Computed values

Task: estimate the SevenNet-0 (machine-learned potential) result for CaCoNi2Ga4 [#166].
Answer: unit cell volume (hexagonal axes, 24 atoms) 373.9 Å³

Q: What does PBEsol+U give for CaMg6In2 [#123]?
A: The unit cell volume (9 atoms) is 221.5 Å³.

Q: What does PBE give for Ag2PdO2 [#71]?
A: The unit cell volume (10 atoms) is 142.2 Å³.

Task: estimate the TM result for Mo2N [#194].
Answer: unit cell volume (6 atoms) 72.08 Å³

Q: What does r2SCAN give for TiCrAs [#139]?
A: The volume of the unit cell (12 atoms) is 180.4 Å³ and the volume per atom is 15.03 Å³.

Task: estimate the PBEsol result for AlMo [C2/m].
Answer: volume of the conventional unit cell (Z = 6) 180.3 Å³

Task: estimate the rMS-RPBEl result for Cu3Ni [#221].
Answer: unit cell volume (Z = 1) 44.63 Å³

Task: estimate the r2SCAN result for La6WO12 [#148].
Answer: conventional cell volume (hexagonal axes) 913.7 Å³ and number of formula units Z 3

Q: What does r2SCAN give for ThSc2Pd [#63]?
A: The unit cell volume (16 atoms) is 383.5 Å³.

Task: estimate the PET-OMat-S (machine-learned potential) result for AlGa2B3N6 [#8].
Answer: unit cell volume 207.3 Å³ and number of formula units Z 2

Task: estimate the PBEsol result for Nd2Rh3Al9 [Cmcm].
Answer: unit-cell volume 944.7 Å³ and number of formula units Z 4

Task: estimate the r2SCAN result for Pb4ZnS3Se2 [#107].
Answer: unit cell volume 527.0 Å³ and number of atoms in the cell 20

Task: estimate the PBEsol result for Co2AgCu [P4mm].
Answer: unit cell volume 49.06 Å³ and number of formula units Z 1

Q: What does r2SCAN give for MnPd5Au2 [#123]?
A: The volume of the unit cell is 124.3 Å³ and the number of atoms in the cell is 8.

Task: estimate the r2SCAN result for Rb2CdF2Cl2 [I4/mmm].
Answer: cell volume 332.4 Å³, number of formula units Z 2 and volume per atom 23.74 Å³

Task: estimate the HSE06 result for In [#63].
Answer: cell volume V (4 atoms) 107.4 Å³

Task: estimate the rev-vdW-DF2 result for Ti2Mo5Bi2 [#139].
Answer: volume of the unit cell 339.7 Å³ and number of atoms in the cell 18

Q: What does MACE-MPA-0 (machine-learned potential) give for La2BiTe [#166]?
A: The volume of the unit cell (hexagonal axes, Z = 3) is 427.5 Å³ and the volume per atom is 35.62 Å³.

Task: estimate the HISS+SOC result for AsTe [#225].
Answer: conventional cell volume (Z = 4) 200.4 Å³ and volume per atom 25.05 Å³

Task: estimate the r2SCAN result for Cr2Mn [#12].
Answer: unit cell volume (Z = 4) 131.8 Å³

Task: estimate the PBEsol result for Zr6Ni2Li3CuAl6 [#174].
Answer: conventional cell volume (Z = 1) 295.3 Å³

Q: What does LDA give for rock salt MnO [#225] (remark: not the ground state)?
A: The unit cell volume is 78.07 Å³, the number of atoms in the cell is 8 and the volume per atom is 9.759 Å³.

Q: What does r2SCAN+D3(BJ)-ATM give for CaYO2Cl [#12]?
A: The unit cell volume (20 atoms) is 373.8 Å³.

Task: estimate the PBEsol result for HfGeSi4N8 [#6].
Answer: cell volume 163.7 Å³ and number of atoms in the cell 14

Task: estimate the PET-OMat-S (machine-learned potential) result for Ni3Ag3Sn2 [#25].
Answer: unit cell volume 128.8 Å³ and number of formula units Z 1

Task: estimate the r2SCAN+D3(BJ) result for C8H8O2Te2 [#2].
Answer: volume of the unit cell (Z = 1) 230.6 Å³

Task: estimate the PBE result for Os2VGa [#225].
Answer: volume of the unit cell (16 atoms) 222.2 Å³

Task: estimate the r2SCAN+rVV10 result for K2TiSeS2 [#63].
Answer: cell volume V 640.3 Å³ and number of formula units Z 4

Q: What does r2SCAN+rVV10 give for alpha-Ga?
A: The cell volume (8 atoms) is 151.4 Å³ and the volume per atom is 18.92 Å³.

Task: estimate the PBE result for MoPdGe [#129].
Answer: cell volume 97.10 Å³ and number of atoms in the cell 6

Task: estimate the r2SCAN result for KAg3O2 [Ima2].
Answer: volume of the conventional unit cell (24 atoms) 434.2 Å³

Task: estimate the r2SCAN result for In2AlAsSb2 [#22].
Answer: volume of the unit cell 591.4 Å³ and number of atoms in the cell 24